With r2SCAN+U, we obtain for Cs2MnVI6 (Fm-3m) a minimum VB1–VB2 splitting over states near the VBM of 0.00 eV, a hole effective mass in the lightest direction of 3.40 m0, a largest principal effective mass of holes of 3.40 m0 and a VB1–VB2 splitting at the VBM of 0.00 eV.